Calculations on tetragonal Ag2BaGaTe4 (No. 121) with DFT (r2SCAN) yield an incompressibility of 37 GPa.
With PET-OMAD-S (machine-learned potential), we obtain for HfTiC2 (P4/mmm) an incompressibility of 248 GPa.